{"compound": "ZrMo2O8", "space_group": "C2/c", "system": "interstitial K", "method": "the study of a defect (r2SCAN, against HSE06's band edges, with one trapped carrier's self-interaction removed)", "ΔE_f of the defect at midgap under optimal growth conditions for its formation [eV]": 0.08, "E_f(K_i) at E_F = E_VBM + E_g/2 with μ_K at its elemental value [eV]": -3.26}
{"compound": "Ga5C3N", "space_group": "P63mc", "method": "PBEsol", "hole effective mass m_h* harmonically averaged over directions [m_e]": 0.434, "shear modulus (VRH average) [GPa]": 101.1, "Young's modulus E in the Hill approximation [GPa]": 248.5, "second-order elastic constant C11 [GPa]": 321.1, "second-order elastic constant C12 [GPa]": 110.8}
{"compound": "Ba2LuWO6", "space_group": "P4/mmm", "system": "-1% uniaxial strain along [100]", "method": "r2SCAN", "near-Fermi-level density of states (DOS, window half-width ≈ 0.2 eV) [states/eV per atom]": 0.259, "strain energy [meV/atom]": 1.168, "stress along the uniaxial loading direction (positive for tension) [GPa]": -2.397}
{"compound": "Al2S3", "space_group": "Cc", "method": "r2SCAN", "net spin moment [Bohr magnetons per atom]": 0.00}
{"compound": "BaMgAl", "space_group": "I4/mmm", "method": "r2SCAN", "CIELAB lightness L*": 80, "CIELAB red-green coordinate a*": -1, "b* (CIELAB color)": 1, "chroma in the CIE L*a*b* colour space": 1}
{"compound": "NiIrZnGa", "space_group": "F-43m", "method": "r2SCAN", "reflectance (λ = 450 nm) [%]": 49, "reflectance (λ = 550 nm) [%]": 52, "reflectance (λ = 633 nm) [%]": 54, "reflectance (λ = 650 nm) [%]": 54}
{"compound": "cubic calcium oxide CaO", "space_group": "F-43m, no. 216", "method": "r2SCAN-L", "calculated smallest direct gap [eV]": 3.991, "measured": "CaO (phase not stated): smallest direct gap = 6.93 eV (85 K, from exciton states)"}
{"compound": "orthorhombic sodium strontium chloride Na4SrCl6", "space_group": "Cmcm, no. 63", "method": "r2SCAN", "minimum Na–Cl interatomic distance [Å]": 2.74, "minimum Sr–Cl interatomic distance [Å]": 2.88}
{"compound": "monoclinic sodium yttrium neptunium selenide Na2Y2NpSe6", "space_group": "C2/m, no. 12", "method": "r2SCAN+rVV10", "electron mass parallel to the b-axis [m_e]": 2.1, "m_e* along a [m_e]": 6.5}
{"compound": "orthorhombic BaCuSb2Te4", "space_group": "Cmcm, no. 63", "system": "Mössbauer hyperfine parameters of 121Sb", "method": "r2SCAN+rVV10", "δ_IS (Sb, rel. to InSb) [mm/s]": -5.67, "antimony nuclear quadrupole coupling e²Qq [mm/s]": -3.85, "Sb-site V_zz [×10²¹ V/m²]": 8.79, "EFG asymmetry parameter η at the Sb site": 0.52}
{"compound": "orthorhombic Ba3Sr2Pd intermetallic", "space_group": "Immm, no. 71", "method": "HSE06", "ΔH_f [eV per atom]": -0.26}
{"compound": "cubic copper nickel chromium selenide CuNiCr4Se8", "space_group": "F-43m, no. 216", "method": "r2SCAN", "ΔH_f [eV per atom]": -0.70}